CdZn3Te4 (P-4m2, No. 115)
functional: DFT-r2SCAN
volume: 30.1 Å³ per atom

Ca3Rh2P3 (Cmcm, No. 63)
functional: DFT-r2SCAN
unscreened plasma energy of free electrons: 2.17 eV
least unscreened plasma energy over polarisations: 1.26 eV
lowest plasmon: 16.31 eV
sunlight absorbed by an opaque piece: 56 %
daylight through a 10 nm film: 42 %
width of hyperbolic range: 0.00 eV

LaYGeMoO8 (I-4, No. 82)
functional: DFT-HSE06
density: 5.695 g/cm³
mean distance to the nearest neighbour: 1.880 Å
lattice constant a: 5.197 Å
lattice constant c: 11.32 Å
mean distance from La to its 8 nearest neighbours: 2.477 Å
mean distance from Y to its 8 nearest neighbours: 2.392 Å

FeAl2O4 (I41/amd)
functional: r2SCAN+U
electron mass (in the ab plane): 1.1 m_e
electron mass (along c): 1.1 m_e